DFT results

Within r²SCAN, magnesium tetraborate (MgB₄O₇) (space group Cmcm) is found to have an elastic constant (C44) of 161 GPa, an elastic constant (C55) of 141 GPa and an elastic constant (C66) of 108 GPa.

KSi₂N₃ (space group Cmc2₁) (evaluated at temperature T = 600 K) was studied in r²SCAN, where its lattice thermal conductivity within one 100 nm grain (a) equals 12 W/(m K), its lattice thermal conductivity within one 100 nm grain (b) equals 11 W/(m K) and its lattice thermal conductivity within one 100 nm grain (c) equals 13 W/(m K).

Within HSE06 with spin–orbit coupling, electrons in Zn3In2Te6 (space group R3) is found to have a Seebeck coefficient at 900 K (doping 1e+18 per cm³) of -484 μV/K, a Seebeck coefficient at 900 K (doping 1e+19 per cm³) of -303 μV/K, a Seebeck coefficient at 900 K (doping 1e+20 per cm³) of -194 μV/K and a Seebeck coefficient at 900 K (doping 1e+21 per cm³) of -103 μV/K.

Within r²SCAN with HSE06 band edges, C on Ge's site in Ge7Si25 (space group P1) (site 1a at 0.87 0.37 0.75, in the growth that favours it most) is found to have a formation energy with Fermi level in mid gap of 2.12 eV.